Q: What does r2SCAN give for monoclinic Li3CrPu2S6 in #12?
A: The average Bader charge of Li is 0.91 e, the average Bader charge of Cr is 1.42 e, the average Bader charge of Pu is 1.80 e and the average Bader charge of S is -1.29 e.